Simulation summary

1. Hf3NbN4 (C2/m): PET-OMat-S (machine-learned potential) cell volume V (16 atoms) 184.5 Å³
2. BeGaBS4 (#16): HSEsol cell volume V 113.2 Å³, number of formula units Z 1
3. LiZrCoPb (#131): r2SCAN cell volume V (8 atoms) 132.7 Å³
4. YZnRhGe2 (I-4m2): LDA cell volume V (Z = 2) 166.7 Å³, volume per atom 16.67 Å³
5. RhGeO4 (#65): SevenNet-l3i5 (machine-learned potential) cell volume V 124.7 Å³, number of atoms in the cell 12, volume per atom 10.39 Å³
6. Ba4GdIr3O12 (#12): r2SCAN cell volume V 592.0 Å³, number of atoms in the cell 40
7. Ba (#229): PBEsol cell volume V (2 atoms) 115.7 Å³, volume per atom 57.85 Å³
8. Nb2NiPd9 (#139): PBEsol cell volume V 349.2 Å³, number of formula units Z 2